Calculated properties

We ran r2SCAN + spin-orbit coupling on Na2Ti3Cl8 (C2/m) and found that its magnetocrystalline anisotropy coefficient is 0.015 MJ/m³, its E_MAE is 0.010 meV per magnetic atom and its spin-only magnetisation is 0.07 T.

We ran DFT-r2SCAN on Sn3IrLa (I4mm, #107) and found that its ε2^inter(0.5 eV) is 27, its ε2^inter(0.75 eV) is 36, its ε2^inter(1 eV) is 22, its ε2^inter(1.25 eV) is 30, its ε2^inter(1.5 eV) is 37 and its ε2^inter(2 eV) is 21.

We ran HSE06 + spin-orbit coupling on holes in LaAlGe (I41md) and found that its S (900 K, doping 1e+18 cm⁻³) is 7 μV/K, its S (900 K, doping 1e+19 cm⁻³) is 8 μV/K, its S (900 K, doping 1e+20 cm⁻³) is 24 μV/K and its S (900 K, doping 1e+21 cm⁻³) is 72 μV/K.

We ran r2SCAN+U on Cs2Mn(SeO4)2·6H2O (P21/c) and found that its K/μ is 2.92, its longitudinal speed of sound is 3.35 km s⁻¹, its transverse sound velocity is 1.62 km s⁻¹, its Debye-averaged speed of sound is 1.82 km s⁻¹, its θD is 233 K and its minimum lattice thermal conductivity is 0.68 W m-1 K-1.

When interstitial H in half-Heusler NbRuSb (F-43m) is calculated with DD-RSH-CAM, the transition level ε(+/0) measured from the VBM is 0.82 eV and the transition level ε(+/0) measured down from the CBM is 0.00 eV.

We ran DFT-r2SCAN on AlGaAuTi (Pmmm, #47) and found that its ΔHf is -0.48 eV per atom.

We ran DFT-r2SCAN on CrB-type AlZr and found that its real part ε1 of the complex permittivity for 633 nm light is 2.7 and its imaginary permittivity ε″ at 633 nm is 16.

When bismuth selenochloride (BiSeCl) (R3m, #160) is calculated with rev-vdW-DF2, the lattice parameter a is 4.106 Å, the length of lattice vector c is 18.60 Å, the ρ_calc is 5.933 g cm⁻³ and the average nearest-neighbor distance ⟨dNN⟩ is 2.883 Å.